formula	space group	functional	computed absorption onset energy minus bandgap [eV]	direct absorption onset at α = 10 μm⁻¹ [eV]	direct absorption coefficient at 589 nm [per μm]	ideal solar cell efficiency for a 0.5 μm thick absorber with direct absorption only [%]
ZrHTeI	R3m	r²SCAN+rVV10 shifted to the HSE06 gap	0.54	2.42	0.00	10.8
monoclinic Rb2KAgF5	No. 12	r²SCAN shifted to the HSE06 gap	0.59	2.56	0.037	10.0
orthorhombic Ca4NH5	No. 71	r²SCAN shifted to the HSE06 gap	0.61	3.57	0.00	4.6
rhombohedral Li3PaNp3S8	No. 166	r²SCAN shifted to the HSE06 gap	0.17	2.20	6.3	26.1
Sr2Cu2NpS5	C2/m	r²SCAN shifted to the HSE06 gap	0.33	2.14	7.0	19.1
monoclinic LaSbS3	No. 14	r²SCAN+rVV10 shifted to the HSE06 gap	0.51	3.22	0.00	6.8
triclinic Re3Se4Cl	No. 2	r²SCAN+rVV10 shifted to the HSE06 gap	0.20	2.06	13	21.3
Cs2TiI2Br4	I4/mmm	r²SCAN+rVV10 shifted to the HSE06 gap	0.14	2.50	0.00	16.4